Simulation summary

Sn3Ge3Si2 [P3m1] | HSE06 hybrid DFT | unit-cell volume: 211.4 Å³ | number of formula units Z: 1 | volume per atom: 26.43 Å³
ordered Sn0.6Ge0.4 [Imm2] | r2SCAN meta-GGA | unit-cell volume: 599.3 Å³ | number of atoms in the cell: 20
Ti2NbRuN4 [P-6m2] | DFT (PBEsol) | unit-cell volume: 79.01 Å³ | number of formula units Z: 1
Sn2GeSi [I-42d] | GFN1-xTB (tight binding) | unit-cell volume: 446.5 Å³ | number of formula units Z: 4 | volume per atom: 27.91 Å³
Nb2PtAl3 [P63/mmc] | HSE06 hybrid DFT | unit-cell volume (Z = 2): 185.8 Å³
Lu2BeS4 [Pnma] | r2SCAN meta-GGA | unit-cell volume: 600.0 Å³ | number of atoms in the cell: 28
trirutile-type NiTa2O6 | HSEsol | unit-cell volume (18 atoms): 198.9 Å³
CsCl-type CsI [Pm-3m] | PET-OMat-S (machine-learned potential) | unit-cell volume (2 atoms): 102.2 Å³ | volume per atom: 51.08 Å³
RhRu [Pm-3m] | r2SCAN meta-GGA | unit-cell volume: 28.85 Å³ | number of formula units Z: 1
Mg3V2O8 [Cmce] | PET-MAD-S 1.6+D3(BJ) (machine-learned potential) | unit-cell volume: 566.3 Å³ | number of atoms in the cell: 52 | volume per atom: 10.89 Å³
As4Se3 [R-3m] | r2SCAN+D4 | unit-cell volume (hexagonal axes, Z = 6): 967.7 Å³
LaTaO4 [Cmc21] | DFT (PBEsol) | unit-cell volume (Z = 4): 324.2 Å³
RuMnO4 [Cmmm] | PET-OMat-S (machine-learned potential) | unit-cell volume: 127.3 Å³ | number of atoms in the cell: 12
TaNb2P3 [P-3m1] | DFT (PBEsol) | unit-cell volume: 94.84 Å³ | number of atoms in the cell: 6
Ag5SiTe6 [C2/m] | r2SCAN+rVV10 | unit-cell volume (24 atoms): 584.2 Å³
CaSr3Pd [I4mm] | HSE06 hybrid DFT | unit-cell volume: 446.3 Å³ | number of atoms in the cell: 10 | volume per atom: 44.63 Å³
PdAuSn8 [C222] | WC | unit-cell volume (20 atoms): 494.0 Å³
dhcp Pd [P63/mmc] | MEAM (force field) | unit-cell volume (4 atoms): 58.87 Å³
D022 TiAl3 [I4/mmm] | DFT (PBE) | unit-cell volume: 127.7 Å³ | number of atoms in the cell: 8
Pd3Pt3Ag2 [P2/m] | DFT (PBEsol) | unit-cell volume: 121.0 Å³ | number of atoms in the cell: 8
γ-TeO2 | r2SCAN meta-GGA | unit-cell volume: 190.1 Å³ | number of formula units Z: 4
Ag2GeS3 [Cmc21] | r2SCAN meta-GGA | unit-cell volume (24 atoms): 536.4 Å³
FeNiSi [Pnma] | DFT (PBEsol) | unit-cell volume: 129.6 Å³ | number of atoms in the cell: 12
YHf2N3 [P-3m1] | DFT (PBEsol) | unit-cell volume (Z = 1): 72.79 Å³
Co2FeSe4 [Cm] | r2SCAN meta-GGA | unit-cell volume (Z = 2): 243.9 Å³ | volume per atom: 17.42 Å³
Hf3SiO8 [P-43m] | r2SCAN+rVV10 | unit-cell volume: 124.1 Å³ | number of atoms in the cell: 12
rock-salt LiH | r2SCAN meta-GGA | unit-cell volume (8 atoms): 65.61 Å³ | volume per atom: 8.201 Å³
TlAlO2 [R32] | r2SCAN meta-GGA | unit-cell volume (hexagonal axes): 356.6 Å³ | number of atoms in the cell: 24
Cs2LiBiBr6 [P4/mmm] | DFT (PBEsol) | unit-cell volume: 358.3 Å³ | number of formula units Z: 1
Al3Ni2 [Cmmm] | EAM (force field) (remark: doubtful: it relaxed to a cell whose proportions differ from the given one's by over 8%) | unit-cell volume (10 atoms): 150.5 Å³ | volume per atom: 15.05 Å³
Cs2CeCuF6 [Fm-3m] | r2SCAN+U | unit-cell volume (Z = 4): 756.4 Å³ | volume per atom: 18.91 Å³
Ag3AlTe3 [C2221] | r2SCAN+rVV10 | unit-cell volume (28 atoms): 777.6 Å³